Calculations on HHgOF (space group Pmn2$_1$, no. 31) with DFT (r2SCAN) yield a volume of the unit cell of 100.0 Å³, a number of formula units Z of 2 and a volume per atom of 12.51 Å³.
Calculations on GeSe (space group R$\bar{3}$m, no. 166) with rVV10 yield a unit cell volume (hexagonal axes) of 303.5 Å³, a number of formula units Z of 6 and a volume per atom of 25.29 Å³.
With DFT-PBEsol, we obtain for HfTiO$_4$ (space group P$\bar{4}$m2, no. 115) a unit cell volume (6 atoms) of 61.87 Å³ and a volume per atom of 10.31 Å³.
Calculations on YTaO$_4$ (space group Pmn2$_1$, no. 31) with DFT-PBEsol yield a conventional cell volume of 260.4 Å³ and a number of atoms in the cell of 12.